Simulation summary

Task: estimate the PET-MAD-S 1.6 (machine-learned potential) result for C2Ge3Sn3 (R3m, No. 160).
Answer: unit cell volume (hexagonal axes) 498.4 Å³ and number of formula units Z 3

Task: estimate the PET-OMat-S (machine-learned potential) result for Hf2N3Ti (I4/mmm, No. 139).
Answer: volume of the conventional unit cell 133.5 Å³ and number of formula units Z 2

Q: What does r²SCAN+rVV10 give for O13Te5Tm2 (P-1, No. 2)?
A: The unit cell volume (40 atoms) is 586.8 Å³.

Q: What does r2SCAN give for B2CS (I-42d, No. 122)?
A: The conventional cell volume is 141.1 Å³, the number of atoms in the cell is 16 and the volume per atom is 8.820 Å³.

Q: What does r2SCAN give for ZrSnGe (Cmcm)?
A: The volume of the conventional unit cell is 3508 Å³ and the number of formula units Z is 52.

Task: estimate the PBE result for BaNi3Tl6 (Cmcm, No. 63).
Answer: unit-cell volume (40 atoms) 968.8 Å³

Task: estimate the r2SCAN result for HfN2W (P-6m2, No. 187).
Answer: unit cell volume 43.81 Å³ and number of atoms in the cell 4

Q: What does TPSS give for rock salt titanium(III) nitride?
A: The unit cell volume is 76.58 Å³, the number of formula units Z is 4 and the volume per atom is 9.573 Å³.

Q: What does PET-MAD-S 1.6 (machine-learned potential) give for OsAsSe (P21/c)?
A: The cell volume is 214.5 Å³ and the number of formula units Z is 4.

Q: What does HSE06 give for In3Pd2 (P-3m1, No. 164)?
A: The conventional cell volume is 100.3 Å³, the number of atoms in the cell is 5 and the volume per atom is 20.06 Å³.

Q: What does PBEsol give for HfNbAg (P4/nmm)?
A: The cell volume V is 109.9 Å³ and the number of formula units Z is 2.

Task: estimate the MACE-MPA-0 (machine-learned potential) result for LuO3Y (P3m1, No. 156).
Answer: unit-cell volume 66.34 Å³, number of formula units Z 1 and volume per atom 13.27 Å³

Task: estimate the r2SCAN result for KBa2SrTi2Ta2O12 (R-3m).
Answer: unit cell volume (hexagonal axes, Z = 3) 772.2 Å³

Q: What does r²SCAN+rVV10 give for C14H14INO (P2_1, No. 4)?
A: The unit cell volume is 617.5 Å³ and the number of formula units Z is 2.

Task: estimate the PBEsol result for Ir2Sc3Tl (P4/mmm, No. 123).
Answer: cell volume V (Z = 1) 110.6 Å³

Q: What does r2SCAN give for rock salt copper monoxide?
A: The cell volume V is 73.63 Å³ and the number of atoms in the cell is 8.

Task: estimate the PW91 result for AgAl (R-3m, No. 166).
Answer: conventional cell volume (hexagonal axes) 205.6 Å³ and number of atoms in the cell 12

Q: What does r2SCAN give for AlIn3Sb4 (P3m1, No. 156)?
A: The volume of the conventional unit cell (8 atoms) is 269.6 Å³.

Q: What does r2SCAN give for SrY2Si3O10 (P-1)?
A: The unit cell volume is 411.8 Å³ and the number of formula units Z is 2.

Q: What does PBEsol give for PtNi3 (R-3m)?
A: The cell volume (hexagonal axes, 12 atoms) is 142.7 Å³.

Task: estimate the r2SCAN result for Al4NbZr (F-43m, No. 216).
Answer: conventional cell volume (Z = 4) 399.2 Å³

Task: estimate the PBE result for RhTi2Zn5 (I4/mmm, No. 139).
Answer: conventional cell volume 233.7 Å³ and number of formula units Z 2

Q: What does revPBE+D3 give for rhombohedral Sb (R-3m)?
A: The unit cell volume (hexagonal axes) is 172.7 Å³ and the number of atoms in the cell is 6.

Task: estimate the PET-OMat-S (machine-learned potential) result for C54 TiGe2 (Fddd).
Answer: volume of the conventional unit cell (24 atoms) 388.6 Å³